Within harmonic phonons (r2SCAN+U, with PBEsol+U's Born charges), Ni(BF4)F (space group C2/c) is found to have a first phononic bandgap edge ratio f_upper/f_lower from r2SCAN+U (1 when there is no gap) of 1.19, an E_ZPE (r²SCAN+U) of 76.9 meV/atom, a vibrational contribution to the entropy at T = 298 K from r2SCAN with a Hubbard U correction of 148.4 J/(mol K) and a phonon heat capacity at 298 K in the harmonic approximation (r2SCAN+U) of 124.6 J/(mol K).
Within PBEsol, ZrAl2Ge (space group I4/mmm) is found to have a frequency of the lowest Γ-point optical mode (negative values denote imaginary frequencies) of 90.91 cm^-1, an average linear CTE at room temperature of 11.37 ppm/K, a CTE perpendicular to c at room temperature of 9.862 ppm/K, a linear thermal expansion coefficient parallel to the c axis at room temperature of 14.38 ppm/K, an overall Grueneisen parameter (T = 300 K) of 1.700 and a Cp (300 K) of 94.16 J/(mol K).